Computed values

PET-OMat-S (machine-learned potential) predicts that Ca4SnN4 (P-1) has a softest optical mode frequency at q = 0 (negative if unstable) of 107.1 cm^-1.

r2SCAN gives Ti4MnRh (P4/mmm) a bare conduction-electron plasma energy Ep of 3.58 eV, a minimum Drude plasma frequency over polarization directions of 1.43 eV, a lowest-energy plasmon of 9.78 eV, a solar absorptivity of the opaque material of 40 %, a daylight transmittance of a 10 nm film of 19 % and a spectral width of the indefinite-permittivity range of 0.00 eV.

r2SCAN+SOC predicts that Cd2GeSiAs4 (I-4) has a volume of 25 Å^3/atom.

r2SCAN gives a-Se0.35As0.29Ge0.18S0.18 (remark: a learned potential made the glass) a DC dielectric constant of 10.081.

r2SCAN gives YTiSi (Pnma) a minimum titanium–silicon bond distance d_min of 2.69 Å and a minimum yttrium–silicon bond distance d_min of 2.96 Å.

r2SCAN+U gives TlMn4O8 (C2/m) a ΔEf of -1.7 eV/atom.

r2SCAN with HSE06 band edges gives In vacancy in InGa7As8 (F-43m) a number of unpaired electrons in the -2 charge state of 1 and a number of unpaired electrons in the -3 charge state of 0.00.

r2SCAN gives γ′-Pt3Al a K0 of 248 GPa.

PET-MAD, harmonic, on a structure that the potential relaxed and DFT didn't gives Pt3P4 (Cc) a frequency of the softest zone-centre optic mode with a machine-learning interatomic potential (negative when imaginary) of 19 cm^-1, an ω_max(Γ) (MLIP, no LO-TO splitting) of 475 cm^-1, a lowest vibrational wavenumber among modes that double the unit cell (machine-learned force field, negative when imaginary) of -15 cm^-1, a most negative phonon frequency (MLIP, 0 if no imaginary modes) of -15 cm^-1 and a maximum phonon frequency (machine-learning potential) of 477 cm^-1.

DD-r2SCANH with spin-orbit coupling gives Fr4SeCl2 (Cmmm) a computed energy gap of 3.0 eV.

r2SCAN gives Sc(OH)3 (R-3) a STH level depth of 2.71 eV and a stabilisation energy of the self-trapped hole relative to the delocalised hole of 1.079 eV.

r2SCAN gives LiMgAl3H12 (P21/c) a hole effective mass at 11° from the a* axis of 3.4 m0, a hole eff. mass (b direction) of 7.8 m0 and a hole effective mass at 11 degrees from the crystallographic c direction of 9.1 m0.

r2SCAN+rVV10 gives TlPbInCl6 (P312) an effective hole mass parallel to the ab plane of 2.4 m0 and an effective mass of holes in the c direction of 3.7 m0.

r2SCAN gives CuAl2Se4 (I-42m) a shear modulus of 20.1 GPa, an E of 52.3 GPa, a Poisson's ratio of 0.30, a density of 4.40 g cm⁻³, a B of 43.4 GPa and a Ranganathan–Ostoja-Starzewski anisotropy index of 1.3.

r2SCAN predicts that Nb3AsTe3 (P63/m) has a shear modulus of 47.7 GPa, an E of 117 GPa, a Poisson's ratio of 0.23, a density of 7.16 g cm⁻³, a B of 71.6 GPa and a Ranganathan–Ostoja-Starzewski anisotropy index of 0.27.

r2SCAN predicts that LaNiPt2 (R-3m) has a DOS at the Fermi level of 0.58 per eV per atom.

r2SCAN+U predicts that TlNiF6 (P-1) has a distance to the convex hull of 22 meV/atom, a density of 6.10 g cm⁻³ and a ΔEf with SOC of -1.897 eV/atom.

r2SCAN gives Sr2ScAu3Sn4 (P-4m2) a computed SOC-corrected band gap of 0.00 eV.

r2SCAN predicts that MgRuB2 (Pnma) has a ⟨q_Bader⟩(Mg) of 1.67 e, a ⟨q_Bader⟩(Ru) of -0.51 e and a ⟨q_Bader⟩(B) of -0.58 e.

r2SCAN+rVV10 with HSE06 band edges predicts that tetragonal GeO2 (110)/orthorhombic CuSbS2 (001) has a valence-band offset (film minus the substrate) of -3.23 eV and a conduction-band offset (film minus the substrate) of -1.12 eV.

r2SCAN predicts that Mg2Sb (C2/m) has a 450 nm reflectance of 52 %, a 550 nm reflectance of 44 %, a 633 nm reflectance of 46 % and a 650 nm reflectance of 45 %.

r2SCAN gives PuBO3 (P21/m) a distance to the convex hull of 32 meV/atom, an E_coh per atom of 6.70 eV/atom, a density of 8.28 g cm⁻³ and a ΔEf with SOC of -3.090 eV/atom.

r2SCAN+rVV10 predicts that Y6CTe3Se2 (C2/m) has a minimum yttrium–carbon bond distance d_min of 2.53 Å, a minimum yttrium–selenium bond distance d_min of 2.86 Å and a minimum yttrium–tellurium bond distance d_min of 3.05 Å.

PBEsol gives the (101) face of V3Mo2Ru (P4/mmm) (thickness t = 11.4 Å) an E_vac − EF of 3.9 eV.

r2SCAN predicts that LiCaMoO4Cl (P21/m) has an EFG Vzz (Li) of -0.172 ×10²¹ V/m², an electric field gradient asymmetry η at the lithium nucleus of 0.35, a Li quadrupolar coupling magnitude of 0.166 MHz, a highest Li NQR frequency of 0.085 MHz, an EFG Vzz (Ca) of 2.35 ×10²¹ V/m² and an electric field gradient asymmetry η at the calcium nucleus of 0.26.

HSE06 + SOC predicts that the junction between CdS1−xSex (x = 0.3125) and CdS, coherently strained to (001)-oriented InP has a conduction-band offset (second layer minus the first layer) of 0.042 eV, a valence-band offset (first layer minus the second layer) of 0.264 eV, a computed band gap Eg of the first layer of 1.786 eV and a computed band gap Eg of the second layer of 2.092 eV.

r2SCAN gives the (100) surface of cubic Laves phase LaAl2 (Fd-3m) (ending in half a plane of Al over La) a direction-averaged surface stress (tensile positive) of 1.4 N/m.

r2SCAN gives CrRh4CuIn2 (P4/mmm) an EFG Vzz (Cr) of 0.14 ×10²¹ V/m², an electric field gradient asymmetry η at the chromium nucleus of 0.76, a Cr quadrupolar coupling magnitude of 0.508 MHz, a highest Cr NQR frequency of 0.277 MHz, an EFG Vzz (Rh) of -2.91 ×10²¹ V/m² and an electric field gradient asymmetry η at the rhodium nucleus of 0.99.

r2SCAN gives K3Ba2TcO6 (C2/m) a distance to the convex hull of 43 meV/atom, an E_coh per atom of 4.53 eV/atom and a density of 4.58 g cm⁻³.

HSE06 predicts that Na3Fe2O6 (C2) has a computed energy gap of 1.9 eV.

r2SCAN gives Mg3Pd2Ga4 (C2/m) a minimum palladium–gallium bond distance d_min of 2.51 Å and a minimum magnesium–gallium bond distance d_min of 2.80 Å.

r2SCAN gives the (10-10) face of SrLaCu2Si2 (P-3m1) (terminated by Cu (out of CuSi) over Si (out of CuSi) and SrLa) a γ_surf of 1.1 J m⁻².